cubic nickel diphosphide / DFT (r2SCAN) / unit cell volume 160.9 Å³ / number of formula units Z 4
Ga2BN2P (Imm2, No. 44) / SCAN+rVV10 / unit cell volume (Z = 2) 138.5 Å³
C8H6S2 (P21/c) / r2SCAN+D3(BJ) / unit cell volume (32 atoms) 365.9 Å³ / volume per atom 11.43 Å³
zinc(II) oxide (ZnO) (P42/mmc, No. 131) / DFT (LDA) / unit cell volume (Z = 2) 45.82 Å³ / volume per atom 11.46 Å³
Sc2FeRh5B2 (P4/mbm, No. 127) / DFT-PBE / unit cell volume (20 atoms) 266.0 Å³
CoPt5Cu4 (P4/mmm, No. 123) / DFT-PBEsol / unit cell volume 132.0 Å³ / number of formula units Z 1
Ti2TlC MAX phase / DFT (r2SCAN) / unit cell volume (Z = 2) 122.2 Å³
ScTi8B18 (P6/mmm, No. 191) / DFT (r2SCAN) / unit cell volume 233.8 Å³ / number of formula units Z 1
magnesium niobate (MgNb2O6) (Amm2, No. 38) / DFT-PBEsol / unit cell volume (Z = 2) 306.8 Å³
thorium monoxide (ThO) (Fm-3m, No. 225) / r2SCAN+rVV10 / unit cell volume (Z = 4) 130.1 Å³
Y2CoNi4Si3 (P-4m2, No. 115) / DFT (r2SCAN) / unit cell volume (10 atoms) 147.1 Å³
SmRh2InBi (I4mm, No. 107) / DFT-PBEsol / unit cell volume 222.6 Å³ / number of atoms in the cell 10 / volume per atom 22.26 Å³
SrZn2O3 (Cmc21, No. 36) / DFT (r2SCAN) / unit cell volume (Z = 4) 339.6 Å³ / volume per atom 14.15 Å³
TaWC (P3m1, No. 156) / PET-OMAD-S (machine-learned potential) / unit cell volume (3 atoms) 38.74 Å³
Sc5InN6 (C2/m, No. 12) / PET-MAD-S 1.6 (machine-learned potential) / unit cell volume (24 atoms) 276.1 Å³
BaAl2O(BO3)2 (R32) / hybrid DFT (HSE06) / unit cell volume (hexagonal axes, Z = 3) 535.7 Å³ / volume per atom 14.88 Å³